crystal & symmetry & case & method & remark & result & experiment \\
\hline
Nb2Ru5Si & Pbam & - & r2SCAN meta-GGA & - & wavelength of the reflectance dip 700 nm; reflectivity at the bottom of the spectral dip 54 % & - \\
MgCrBr6 & R-3 & - & DFT (PBEsol) & - & softest optical mode frequency at q = 0 (negative if unstable) 69.32 cm⁻¹ & - \\
FeKAsF$_{6}$ & C2 & - & HSE06 hybrid DFT & - & largest sphere-integrated Fe moment magnitude 3.37 Bohr magnetons & - \\
ordered YPt$_{2}$Ga$_{0.5}$Al$_{1.5}$ & P$\bar{4}$m2 & - & r2SCAN meta-GGA & - & Y-4d N(E$_{F}$) per eV per Y atom 0.83; Pt-5d N(E$_{F}$) per eV per Pt atom 0.22; Ga-4s N(E$_{F}$) per eV per Ga atom 0.027; Ga-4p N(E$_{F}$) per eV per Ga atom 0.65; Al-3p N(E$_{F}$) per eV per Al atom 0.43 & - \\
LiSi & I4$_{1}$/a & - & HSE06 + spin-orbit coupling & - & intrinsic σ/τ along the a axis at 300 K 0.021 ×10¹⁸ per Ω m s; intrinsic σ/τ along the a axis at 600 K 0.60 ×10¹⁸ per Ω m s; intrinsic σ/τ along the a axis at 900 K 2.6 ×10¹⁸ per Ω m s; intrinsic c-axis conductivity normalised by the relaxation time τ at 300 K 0.016 ×10¹⁸ per Ω m s; intrinsic c-axis conductivity normalised by the relaxation time τ at 600 K 0.47 ×10¹⁸ per Ω m s; intrinsic c-axis conductivity normalised by the relaxation time τ at 900 K 2.3 ×10¹⁸ per Ω m s & - \\
AgPd$_{3}$Sr$_{2}$ & R$\bar{3}$m & - & r2SCAN meta-GGA & - & volume 21.0 Å³/atom & - \\
Y2RuIr & Fm-3m & - & r2SCAN meta-GGA & - & unscreened plasma frequency 6.56 eV; Fermi-surface rms average of v$_{F}$ 8.60 ×10⁵ m/s; ρ$_{0}$ × λ 10.1 ×10⁻¹⁶ Ω m² & - \\
Bi$_{2}$Ni$_{3}$Se$_{2}$ & C2/m & - & r2SCAN meta-GGA & - & 3d orbital population per Ni atom (occupied states) 8.9; centroid of the occupied Ni 3d PDOS (E$_{F}$ = 0) -2.10 eV; 6s orbital population per Bi atom (occupied states) 1.9; centroid of the occupied Bi 6s PDOS (E$_{F}$ = 0) -11.36 eV; 6p orbital population per Bi atom (occupied states) 3.1; centroid of the occupied Bi 6p PDOS (E$_{F}$ = 0) -3.65 eV & - \\
PuTlBr$_{5}$ & C2/c & - & r2SCAN+U & - & 4p orbital population per Br atom (occupied states) 5.2; DOS-weighted average of E − E$_{VBM}$ over occupied Br 4p states -1.40 eV & - \\
YTm$_{2}$K$_{3}$Se$_{6}$ & C2/m & - & r2SCAN+rVV10 shifted to the HSE06 gap & - & n(0) 2.27; ion-clamped dielectric constant 5.13; index of refraction at 589 nm 2.40; Δn (long-wavelength limit) 0.115; birefringence (λ = 589 nm) 0.157; constringence 12 & - \\
AlGaCu$_{4}$TiSc & P4/mmm & - & r2SCAN meta-GGA & - & L* value 69; a* (CIELAB colour) 8; CIELAB b* (+ yellow, − blue) -2; C* value in CIELAB color space 8 & - \\
Zr$_{2}$MgC & P6$_{3}$/mmc & - & r2SCAN meta-GGA & - & wavelength of the reflectance dip 520 nm; reflectivity at the bottom of the spectral dip 34 % & - \\
SnCs & P$\bar{4}$3n & - & r2SCAN meta-GGA & - & distance between nearest tin atoms 2.94 Å; distance between the nearest cesium and tin atoms 3.89 Å & - \\
Ba6Au3In & P21/m & - & r2SCAN meta-GGA & - & EFG tensor eigenvalue V$_{zz}$ for In 11.5 ×10²¹ V/m²; η of the EFG at In 0.60; magnitude of the In quadrupole coupling constant 215 MHz; highest-frequency In NQR line 34.8 MHz & - \\
TcCl$_{4}$ & Pbca & - & HSE06 hybrid DFT & - & calculated electronic band gap 2.70 eV & - \\
Al$_{3}$MnMg$_{2}$S$_{8}$ & R$\bar{3}$m & - & r2SCAN meta-GGA & - & distance between the nearest aluminum and sulfur atoms 2.42 Å; distance between the nearest magnesium and sulfur atoms 2.42 Å; distance between the nearest manganese and sulfur atoms 2.47 Å & - \\
CaMg4 & Immm & - & r2SCAN meta-GGA & - & unscreened Drude plasma energy 5.77 eV; minimum unscreened plasma energy over polarizations 4.69 eV; lowest plasmon frequency 10.41 eV; plasmonic quality factor −ε$_{1}$/ε$_{2}$ at 633 nm 1.4; α$_{s}$ (opaque sample) 19 %; daylight transmission at 10 nm thickness 30 % & - \\
PaCa$_{2}$S$_{4}$ & Pbam & - & HSE06 hybrid DFT & - & calculated direct band gap 2.10 eV & - \\
Pd2Al & Pnma & at 600 K & r2SCAN meta-GGA & metallic, and in good metals electrons carry most of the heat; the lattice part leaves out scattering by electrons, so may be too high & κ$_{L}$ 1.8 W/mK; κ$_{lat}$ without phonon-isotope scattering 1.8 W/mK; phonon thermal conductivity for a grain size of 100 nm 1.5 W/mK; lattice heat diffusivity 0.62 mm²/s; ρc_v 2.84 MJ/(m³ K); anharmonic phonon linewidth as a percentage of phonon frequency (weighted by heat capacity) 4.9 & - \\
cubic Y$_{2}$O$_{3}$ & Ia$\bar{3}$ & Sn replacing Y, Wyck. 8a, frac. coords. 0 0 0 & HSE06 hybrid DFT & - & charge-state transition level (-1/+1) referenced to the VBM 3.97 eV; charge-state transition level (-1/+1) under the CBM 1.68 eV; charge-state transition level (-2/-1) referenced to the VBM 5.37 eV; charge-state transition level (-2/-1) under the CBM 0.28 eV; charge-state transition level (-3/-2) referenced to the VBM 5.40 eV; charge-state transition level (-3/-2) under the CBM 0.25 eV & - \\
S & R$\bar{3}$ & - & r2SCAN+rVV10 & - & ρ 2.31 g/cc; energy above the convex hull of competing phases 39 meV atom⁻¹; cohesive energy 3.01 eV atom⁻¹ & density 2.14 g/cm³ (epsilon rhombohedral (S6 rings)); S (Fddd): cohesive energy 2.85 eV per atom (experimental) \\
Gd$_{2}$BiO$_{2}$(001)/ZrSe$_{2}$(0001) interface & - & - & r2SCAN+rVV10 with HSE06 band edges & this method failed a lab check: a barrier's change between two metals on one substrate; 4f levels left out & n-SBH 0.122 eV; p-SBH 0.723 eV & - \\
TiZnSiO$_{5}$ & Cc & - & r2SCAN meta-GGA & - & upper limit of the energy barrier to polarisation reversal 21.9 meV atom⁻¹; polar double-well depth (upper bound) 10.0 meV atom⁻¹; energy of the nonpolar reference structure relative to the polar phase 13.4 meV atom⁻¹ & - \\
Hf$_{2}$La$_{3}$N$_{6}$ & I4/mmm & - & r2SCAN meta-GGA & - & density of states at the Fermi energy 0.24 per eV per atom & - \\
scheelite-type ScVO4 & I41/a & Cl on O's site, in the growth that favours it most & r2SCAN with HSE06 band edges & further charges may be stable & formation energy (charge +1, Fermi level at VBM) -0.57 eV; formation energy (charge 0, Fermi level at VBM) 2.16 eV & - \\
AlV$_{2}$ & I4/mmm & - & OFR2 & - & formation energy per atom -0.21 eV atom⁻¹ & - \\
stibivanite-2O (VSb$_{2}$O$_{5}$) & - & for T = 600 K & r2SCAN+U & - & lattice thermal conductivity along the a axis 2.6 W/mK; κ$_{L}$,b 1.2 W/mK; κ$_{L}$,c 0.67 W/mK & - \\
ordered Hg$_{0.5}$Cd$_{0.5}$O & C2/m & Cd 3d5/2 core level & HSE06 hybrid DFT & - & binding energy E$_{B}$ (E$_{VBM}$ = 0) 400.02 eV & - \\
Hf3VFe8 & R3m & - & r2SCAN meta-GGA & - & shear modulus 91.9 GPa; E 229 GPa; Poisson coefficient 0.25; ρ 10.2 g/cc; bulk modulus (K) 151 GPa; A$_{U}$ 0.19 & - \\
ScB$_{2}$ on an AlN(10$\bar{1}$0) substrate & - & - & r2SCAN meta-GGA & - & energy per unit interface area 3.09 J m⁻² & - \\
Al2O3 & P1 & - & r2SCAN shifted to the HSE06 gap & - & n(0) 1.66; ion-clamped dielectric constant 2.75; index of refraction at 589 nm 1.67; Δn (long-wavelength limit) 0.009; birefringence (λ = 589 nm) 0.009; constringence 80 & Al2O3 (phase not stated): electronic permittivity 3.05; Al2O3 (sapphire, R-3c): refractive index 1.76 (birefringent), size of the birefringence 0.0079 (single crystal, at 900 nm) \\
LaGeBO$_{5}$ stillwellite & P3$_{1}$ & conduction electrons & r2SCAN + spin-orbit coupling & - & maximum PF/τ at 300 K 2.8 ×10¹⁰ W/(m K² s); maximum PF/τ at 600 K 4.8 ×10¹⁰ W/(m K² s); maximum PF/τ at 900 K 5.0 ×10¹⁰ W/(m K² s) & - \\